Within r2SCAN, BaPdPtAl5 (space group Imm2) is found to have a CIELAB lightness L* of 77, an a* of 5, a yellowness (b*) of 1 and a chroma (C*ab) of 5.
Within r2SCAN, YNi4Ga6 (space group P-6m2) is found to have a CIELAB lightness L* of 80, an a* of 1, a yellowness (b*) of 9 and a chroma (C*ab) of 9.
Within r2SCAN, CuNiRh2 (space group P4mm, #99) is found to have a CIELAB lightness L* of 89, an a* of 0.00, a yellowness (b*) of 3 and a chroma (C*ab) of 3.
CoRhRuV (space group Pmmm, #47) was studied in r2SCAN, where its CIELAB lightness L* equals 88, its a* equals 0.00, its yellowness (b*) equals 0.00 and its chroma (C*ab) equals 1.
Within r²SCAN+rVV10, Ba2Rh3PdBi4 (space group P-4m2) is found to have a CIELAB lightness L* of 71, an a* of 4, a yellowness (b*) of 13 and a chroma (C*ab) of 14.
Within r2SCAN, Mn5P2Si (space group Immm, #71) is found to have a CIELAB lightness L* of 76, an a* of 2, a yellowness (b*) of 3 and a chroma (C*ab) of 4.
Au7Ca2Ge (space group P-4m2, #115) was studied in r2SCAN, where its CIELAB lightness L* equals 80, its a* equals 4, its yellowness (b*) equals 11 and its chroma (C*ab) equals 12.
Within r2SCAN, LaPdCuGa2 (space group I-4m2) is found to have a CIELAB lightness L* of 77, an a* of 4, a yellowness (b*) of 12 and a chroma (C*ab) of 13.